Simulation summary

[r2SCAN with HSE06 band edges] LaOS (Cmce), C on O's site, in the growth that favours it most (remark: further charges may be stable): midgap formation energy = 6.43 eV
[r2SCAN with HSE06 band edges] Li4Ca(BO3)2 (Pnnm, No. 58), H interstitial (H_i), optimal growth conditions for forming the defect: midgap formation energy = 1.71 eV
[r2SCAN with HSE06 band edges] SrSnO3 (strontium stannate) (Cmcm, No. 63), vacancy on the O sublattice (V_O), 4c site (0, 0.93, 0.25), most favorable growth conditions for this defect: midgap formation energy = 0.22 eV
[r2SCAN+rVV10 with HSE06 band edges] 2H-MoTe2 (P63/mmc), Te vacancy, in the growth that favours it most: midgap formation energy = 2.40 eV
[r2SCAN with HSE06 band edges] hexagonal lithium peroxide (P6_3/mmc, No. 194), substitutional F on the O site (F_O), chemical potentials set by the host's decomposition products (remark: further charges may be stable): midgap formation energy = 0.54 eV
[r2SCAN+rVV10 with HSE06 band edges] CuGa2AsTe2 (I-4m2, No. 119), antisite Cu on the Ga sublattice (Cu_Ga), optimal growth conditions for forming the defect (remark: further charges may be stable): midgap formation energy = 0.14 eV
[r2SCAN with HSE06 band edges] zinc silicate phase II, interstitial O (O_i), optimal growth conditions for forming the defect (remark: further charges may be stable): midgap formation energy = 3.36 eV
[r2SCAN+rVV10 with HSE06 band edges] ordered Ga0.5Al0.5Sb (R3m, No. 160), interstitial Sb (Sb_i), optimal growth conditions for forming the defect: midgap formation energy = 3.49 eV
[r2SCAN with HSE06 band edges] AgBiCr2O8 (I-4), Sr on Ag's site, in equilibrium with the phases into which the crystal would decompose (remark: further charges may be stable; By its imaginary polar vibration the perfect crystal would distort at 0 K, and these numbers are for the undistorted form): midgap formation energy = -0.22 eV
[r2SCAN with HSE06 band edges] Mg2(BO3)F (Pnma, No. 62), H interstitial (H_i), optimal growth conditions for forming the defect: midgap formation energy = 1.09 eV
[r2SCAN with HSE06 band edges] Cu2InAlSe4 (I-42m), In vacancy, in the growth that favours it most (remark: further charges may be stable): midgap formation energy = 2.00 eV
[r2SCAN with HSE06 band edges] K3Ge(OH)S3·H2O (P-1, No. 2), antisite O on the S sublattice (O_S), Wyckoff position 2i (0.16, 0.89, 0.74), chemical potentials set by the decomposition products (remark: further charges may be stable): midgap formation energy = 0.36 eV
[r2SCAN with HSE06 band edges] AgInW2O8 (silver indium tungstate) (P2/c, No. 13), vacancy on the In sublattice (V_In), optimal growth conditions for forming the defect: midgap formation energy = 1.68 eV
[r2SCAN with HSE06 band edges] ZnO2 (Pa-3), Cl on O's site, in equilibrium with the phases into which the crystal would decompose: midgap formation energy = 2.22 eV
[r2SCAN with HSE06 band edges] BaSr2GaO4F (I4/mcm, No. 140), H interstitial (H_i), optimal growth conditions for forming the defect: midgap formation energy = 0.84 eV
[r2SCAN+rVV10 with HSE06 band edges] tetragonal tin monoxide, substitutional C on the O site (C_O), optimal growth conditions for forming the defect (remark: further charges may be stable): midgap formation energy = 3.37 eV